First-principles data

Cu2PdSiTe4 in I-42m by r²SCAN+rVV10 → unit cell volume (Z = 2) 411.8 Å³
Mg3GaN in Pm-3m by r2SCAN → volume of the conventional unit cell 77.25 Å³, number of atoms in the cell 5
Cd3HgZn2Se6 in Cm by PBEsol → unit cell volume (Z = 2) 630.1 Å³
In3GaAsSb3 in R3m by r2SCAN → cell volume (hexagonal axes) 766.4 Å³, number of formula units Z 3
trigonal MgZn3O4 in P3m1 by PBEsol → volume of the unit cell 94.87 Å³, number of formula units Z 1
trigonal WMo2Se4Te2 in P3m1 by rev-vdW-DF2 → unit cell volume 204.5 Å³, number of formula units Z 1
trigonal Hf4Si2CN in P-3m1 by HSE06 → cell volume (8 atoms) 120.7 Å³
trigonal Hf2TiSSe5 in P3m1 by rVV10 → cell volume (9 atoms) 218.0 Å³
trigonal TlCu3O2 in P-3m1 by r²SCAN+rVV10 → volume of the unit cell (Z = 1) 90.96 Å³
orthorhombic BaZnF4 in Cmc21 by r2SCAN → cell volume V 355.4 Å³, number of formula units Z 4, volume per atom 14.81 Å³
monoclinic Au7Zn in C2/m by r²SCAN+rVV10 → unit cell volume 269.1 Å³, number of atoms in the cell 16, volume per atom 16.82 Å³
SrCaTiRuO6 in Pmmm by PBE → cell volume 120.1 Å³, number of atoms in the cell 10
cubic K2TaBr6 in Fm-3m by HSE06 (remark: doubtful: the cells may be in different spin or electronic states, so their differences needn't come from the stated change) → conventional cell volume (Z = 4) 1187 Å³, volume per atom 32.97 Å³
rhombohedral RbClF6 in R-3m by optB88-vdW → unit cell volume (hexagonal axes) 367.6 Å³, number of atoms in the cell 24
tetragonal HfTiAu4 in P4/mmm by r2SCAN → unit cell volume (6 atoms) 106.0 Å³
monoclinic LaScTaNbO8 in P2 by PBEsol → unit cell volume (Z = 1) 151.0 Å³, volume per atom 12.58 Å³
monoclinic Sr2PtI in P21/m by PBEsol → unit-cell volume 252.0 Å³, number of atoms in the cell 8
orthorhombic ScB2C2 in Pbam by r2SCAN → unit cell volume 184.6 Å³, number of atoms in the cell 20, volume per atom 9.230 Å³
cubic SiGe7 in P-43m by PBE → cell volume V 188.0 Å³, number of atoms in the cell 8
AgCuPtSn in F-43m by LDA → unit-cell volume (Z = 4) 251.6 Å³
CsCl-type CsAu by r2SCAN → unit cell volume 78.60 Å³, number of formula units Z 1
tetragonal GeSc2Te4 in I-4m2 by PBEsol → conventional cell volume (Z = 2) 389.7 Å³
rhombohedral VMo2N3 in R32 by PET-OMAD-S (machine-learned potential) → cell volume V (hexagonal axes, Z = 3) 169.1 Å³
monoclinic V6O13 in C2/m by HSE06+D3 → conventional cell volume (Z = 2) 424.1 Å³
tetragonal TiAl3 in P4/mmm by PBEsol → volume of the conventional unit cell (4 atoms) 64.57 Å³
monoclinic Ni4Sn3Sb9 in Cm by r2SCAN → volume of the conventional unit cell 764.8 Å³, number of atoms in the cell 32
FeIr2Rh in I4/mmm by r2SCAN → unit cell volume (Z = 2) 109.3 Å³
In in I4/mmm by rSCAN → unit cell volume (2 atoms) 52.64 Å³
monoclinic Y5Al in C2/m by r²SCAN+rVV10 → unit cell volume (Z = 2) 360.0 Å³
monoclinic Pd4TeSe3I8 in Cm by r²SCAN+D3(BJ) → unit cell volume 929.8 Å³, number of formula units Z 2
trigonal PtCuAl3 in P3m1 by EAM (force field) (remark: doubtful: it relaxed to a cell whose proportions differ from the given one's by over 8%) → volume of the conventional unit cell (5 atoms) 78.94 Å³
LuAuIn in P-62m by PBEsol → volume of the unit cell (9 atoms) 191.0 Å³